First-principles data

* oxammite (C$_2$H$_{10}$N$_2$O$_5$): vdW-DF2 calculated band gap 3.4 eV
* LiCd2InS4 in I-42m: r²SCAN calculated band gap 2.1 eV
* rhombohedral Be$_2$(NH$_3$)B$_4$N$_4$F$_4$ in R3: TASK calculated band gap 6.5 eV
* RbMnRu2O8 in P-1: HSE calculated band gap 1.8 eV